Calculated properties

r2SCAN gives AgBi2RhO6 in R3 (temp. 300 K) a wavenumber below which vibrational modes carry 50% of the heat current of 39 cm-1 and a wavenumber below which vibrational modes carry 90% of the heat current of 176 cm-1.